Computed values

With r2SCAN+SOC, we obtain for F₃RbV (Pm-3m, No. 221) a mL(V) with spins along the a direction of -0.026 μB. Calculations on AgO₄STl (P6₃, No. 173) with hybrid DFT (HSE06) yield a theoretical Eg^dir of 4.76 eV, a theoretical band gap with SOC of 4.58 eV and a theoretical minimum direct band gap with spin-orbit coupling of 4.59 eV. Calculations on As on the S site in GeInS₃ (P-31m, No. 162) with hybrid DFT (HSE06) yield a trap level Et − Ev (3+/2+) of 0.34 eV, a trap depth Ec − Et (3+/2+) of 1.57 eV, a trap level Et − Ev (2+/+) of 0.60 eV, a trap depth Ec − Et (2+/+) of 1.31 eV, a trap level Et − Ev (+/-) of 1.10 eV and a trap depth Ec − Et (+/-) of 0.81 eV. With r2SCAN+rVV10 for the defects, against the other code's G0W0 band edges, we obtain for CdZnS2 (I-42d) a p-type pinning level above the G0W0 valence band edge of 0.38 eV and an n-type doping limit below the G0W0 CBM of -0.62 eV. With MS1, we obtain for Co₃Si (Pm-3m, No. 221) (spins alternating (111) planes) a total magnetic moment per atom of 0.0 μB per atom. With DFT (r2SCAN), we obtain for BaNpPdS₃ (P2₁/m, No. 11) a Fermi-level density of states of 0.36 per eV per atom. With DFT (r2SCAN), we obtain for N₃SbSc₄ (P6₃/mmc, No. 194) (at 600 K) an upper cut-off frequency enclosing 50% of the integrated spectral thermal conductivity κ(ω) of 123 cm^-1 and an upper cut-off frequency enclosing 90% of the integrated spectral thermal conductivity κ(ω) of 269 cm^-1. With DFT (r2SCAN), we obtain for BiO₁₁Sr₂V₃ (P-1, No. 2) a B/G of 2.30, a speed of longitudinal sound waves of 4.78 km/s, a shear wave velocity of 2.51 km/s, an average sound velocity of 2.80 km/s, a Debye temperature TD of 343 K and a κ_min of 0.92 W m-1 K-1.